DFT results

Task: estimate the DFT (r2SCAN) result for FeSi-type rhodium monosilicide (remark: metallic, and in good metals electrons carry most of the heat).
Answer: bulk over shear modulus 2.58, longitudinal sound speed 6.63 km/s, transverse sound speed 3.35 km/s, mean sound speed 3.76 km/s, Debye temperature 478 K and minimum lattice thermal conductivity 1.4 W/(m K)